Calculated properties

Crystal, Symmetry, Theory, Result
indium gallium selenide (InGaSe2), "R3m, no. 160", PBE+D3(BJ), unit cell volume (hexagonal axes) 320.5 Å³; number of formula units Z 3
Pd2HgZn intermetallic, "P4/mmm, no. 123", r2SCAN, unit-cell volume 62.84 Å³; number of formula units Z 1
barium titanium hafnium oxide (BaTi2HfO6), "R32, no. 155", PBE, "cell volume V (hexagonal axes, Z = 3) 375.3 Å³; volume per atom 12.51 Å³"
NbAu3 intermetallic, "P4/mmm, no. 123", PBEsol, volume of the conventional unit cell (Z = 1) 67.82 Å³
lanthanum iridium rhodium germanide (La2Ir3RhGe4), "P-4m2, no. 115", r2SCAN, unit-cell volume (10 atoms) 187.1 Å³; volume per atom 18.71 Å³
C11H16Cl2N2O2Zn, "P-1, no. 2", r²SCAN+rVV10, volume of the unit cell 643.3 Å³; number of formula units Z 2; volume per atom 9.460 Å³
NaMo6Sb2, I4/mmm, r2SCAN, unit cell volume 330.7 Å³; number of formula units Z 2
InPO4, "F-43m, no. 216", vdW-DF2, unit cell volume (24 atoms) 579.2 Å³; volume per atom 24.13 Å³